Simulation summary

Calculations on Ga4C3 in R-3m with HISS yield a unit-cell volume (hexagonal axes, Z = 3) of 253.4 Å³ and a volume per atom of 12.07 Å³.
Calculations on P2Ir2O7 in Fd-3m with PBEsol yield a volume of the unit cell (Z = 8) of 917.9 Å³.
With r2SCAN, we obtain for ScTa3O9 in Pmc21 a volume of the conventional unit cell of 645.8 Å³, a number of formula units Z of 4 and a volume per atom of 12.42 Å³.
With r2SCAN+rVV10, we obtain for PdPb2 in I4/mcm a unit cell volume of 277.6 Å³ and a number of atoms in the cell of 12.
Calculations on rock salt LaTe in Fm-3m with WC yield a cell volume V of 264.5 Å³ and a number of formula units Z of 4.
With MACE-MPA-0 (machine-learned potential), we obtain for MnP-type PdGe in Pnma a volume of the conventional unit cell (8 atoms) of 131.8 Å³.
Calculations on Al4AuCu in I422 with SOGGA11 yield a volume of the conventional unit cell (12 atoms) of 200.8 Å³.
Calculations on Hf2GeSb in P63/mmc with r2SCAN yield a unit cell volume of 175.9 Å³, a number of atoms in the cell of 8 and a volume per atom of 21.99 Å³.
Calculations on β-Ga2Se3 in Cc with r2SCAN yield a unit cell volume (Z = 4) of 504.4 Å³.
With r2SCAN, we obtain for LiLuO2 in I41/amd a cell volume V of 190.6 Å³ and a number of atoms in the cell of 16.
Calculations on Au2HfAl in Fm-3m with vdW-DF-cx yield a unit cell volume (16 atoms) of 280.6 Å³.
With PBEsol, we obtain for Zr2Ti2Fe2As3 in P1 a conventional cell volume (18 atoms) of 270.0 Å³.
With r2SCAN, we obtain for Zr2N in P42/mnm a unit cell volume of 96.84 Å³ and a number of atoms in the cell of 6.
With PBE, we obtain for Fe2CoB in Pnma a unit-cell volume of 154.7 Å³ and a number of formula units Z of 4.
Calculations on In5Sb3Te3 in Pmm2 with PBEsol yield a conventional cell volume of 390.6 Å³ and a number of atoms in the cell of 11.
Calculations on Hf3Cr2Ga6 in Pmmn with r2SCAN yield a cell volume of 366.5 Å³ and a number of formula units Z of 2.
Calculations on Sc2Ni3Zn2 in R-3m with r2SCAN yield a volume of the unit cell (hexagonal axes) of 308.1 Å³ and a number of atoms in the cell of 21.
With PBE, we obtain for PdNi in P-6m2 a cell volume (2 atoms) of 26.60 Å³.
With HSE06, we obtain for FrNa2LiCu2P2 in C2/m a cell volume of 397.4 Å³, a number of atoms in the cell of 16 and a volume per atom of 24.83 Å³.
Calculations on Sc2CuGeO5 in P3m1 with rev-vdW-DF2 yield a unit cell volume (Z = 1) of 108.8 Å³.
Calculations on Nb3MoN2 in P3m1 with MS1 yield a unit cell volume of 79.69 Å³ and a number of atoms in the cell of 6.
Calculations on Pt2Te3 in R-3m with r2SCAN+rVV10 yield a cell volume V (hexagonal axes, Z = 6) of 720.0 Å³.
Calculations on Ba2InSbO6 in P4/mmm with PBE+D3(BJ) yield a volume of the unit cell (10 atoms) of 150.1 Å³ and a volume per atom of 15.01 Å³.
With r2SCAN, we obtain for NiSnGe in F-43m a cell volume of 212.4 Å³ and a number of formula units Z of 4.